Task: estimate the DFT-LDA result for GaZr₃ (Pm3̄n).
Answer: unit cell volume (Z = 2) 155.9 Å³ and volume per atom 19.48 Å³

Task: estimate the HSE result for B-Ta2O5 (C2/c).
Answer: unit cell volume 336.5 Å³, number of atoms in the cell 28 and volume per atom 12.02 Å³

Task: estimate the revPBE result for WO3 (Cmcm).
Answer: unit-cell volume 232.2 Å³ and number of formula units Z 4

Q: What does r²SCAN give for AlTm₂Ge₃ (Pnma)?
A: The conventional cell volume is 484.8 Å³ and the number of atoms in the cell is 24.